Simulation summary

| formula | symmetry | theory | reflectivity (450 nm) [%] | reflectivity (550 nm) [%] | reflectivity (633 nm) [%] | reflectivity (650 nm) [%] |
|---|---|---|---|---|---|---|
| C₂CuSTi₄ | P6̄m2 | DFT-r2SCAN | 48 | 43 | 47 | 47 |